DFT results

[r²SCAN] antimony pentoxide (Sb2O5) (space group Cmmm): second-order elastic constant C11 = 305 GPa, second-order elastic constant C12 = 165 GPa, second-order elastic constant C13 = 17.4 GPa, second-order elastic constant C22 = 375 GPa, second-order elastic constant C23 = 15.8 GPa, second-order elastic constant C33 = 662 GPa
[r²SCAN] Ca2Cu3Si (space group Cm): second-order elastic constant C11 = 101 GPa, second-order elastic constant C12 = 41.1 GPa, second-order elastic constant C13 = 34.5 GPa, second-order elastic constant C22 = 153 GPa, second-order elastic constant C23 = 39.1 GPa, second-order elastic constant C33 = 105 GPa
[r2SCAN+rVV10] SrCa8Bi6 (space group R-3): second-order elastic constant C15 = 2.6 GPa
[r2SCAN+rVV10] C6H4Br2 (space group P2_1/c): second-order elastic constant C44 = 7.8 GPa, second-order elastic constant C55 = 3.6 GPa, second-order elastic constant C66 = 4.9 GPa, second-order elastic constant C15 = -0.3 GPa, second-order elastic constant C25 = 0.0 GPa, second-order elastic constant C35 = 0.0 GPa
[r²SCAN] thallium dihydrogen phosphite (TlH2PO3) (space group Pna2_1): second-order elastic constant C44 = 9.7 GPa, second-order elastic constant C55 = 9.0 GPa, second-order elastic constant C66 = 7.6 GPa
[r²SCAN] YCoAl4 (space group Cmcm): second-order elastic constant C44 = 60.7 GPa, second-order elastic constant C55 = 86.8 GPa, second-order elastic constant C66 = 73.7 GPa
[r2SCAN+rVV10] potassium hexaiodotechnetate(IV) (K2TcI6) (space group P2_1/c): second-order elastic constant C11 = 19.7 GPa, second-order elastic constant C12 = 10.2 GPa, second-order elastic constant C13 = 13.4 GPa, second-order elastic constant C22 = 19.1 GPa, second-order elastic constant C23 = 12.5 GPa, second-order elastic constant C33 = 20.8 GPa
[r²SCAN] Sc2NiRu (space group P4/mmm): second-order elastic constant C11 = 221 GPa, second-order elastic constant C12 = 99.6 GPa, second-order elastic constant C13 = 86.4 GPa, second-order elastic constant C33 = 240 GPa, second-order elastic constant C44 = 57.6 GPa, second-order elastic constant C66 = 76.0 GPa
[r²SCAN] BaLaF5 (space group P4/mmm): second-order elastic constant C11 = 164 GPa, second-order elastic constant C12 = 44.1 GPa, second-order elastic constant C13 = 65.4 GPa, second-order elastic constant C33 = 98.3 GPa, second-order elastic constant C44 = 48.6 GPa, second-order elastic constant C66 = 27.1 GPa
[r²SCAN] CoNi3Si4 (space group Pm): second-order elastic constant C46 = -2.3 GPa
[r2SCAN+rVV10 and r2SCAN] In3AsP2 (space group Cc): second-order elastic constant C46 = -10.7 GPa
[r²SCAN] NbMnGe (space group P-62m): second-order elastic constant C11 = 260 GPa, second-order elastic constant C12 = 82.3 GPa, second-order elastic constant C13 = 116 GPa, second-order elastic constant C33 = 224 GPa, second-order elastic constant C44 = 119 GPa